DFT results

Mg₆Ga₂N (space group Fm3̄m) by r²SCAN -> volume of the unit cell (36 atoms) 630.9 Å³
ZrNbO₄ (space group R3̄m) by GGA-PBEsol -> volume of the unit cell (hexagonal axes) 188.4 Å³, number of formula units Z 3
GaIn2As3 (space group Cmcm) by PET-MAD-S 1.6 (machine-learned potential) (remark: doubtful: it relaxed to a cell whose proportions differ from the given one's by over 8%) -> volume of the unit cell (Z = 4) 613.9 Å³
MnSnF₆ (space group P1̄) by r2SCAN+rVV10 (remark: not the ground state; doubtful: it relaxed to a cell whose proportions differ from the given one's by over 8%) -> volume of the unit cell (8 atoms) 108.1 Å³, volume per atom 13.52 Å³